r2SCAN predicts that AuNaRb2O [P4/mmm] has a unit cell volume (5 atoms) of 142.8 Å³. r²SCAN+U predicts that V3Li5O8 [P2/m] has a unit cell volume of 139.2 Å³ and a number of atoms in the cell of 16.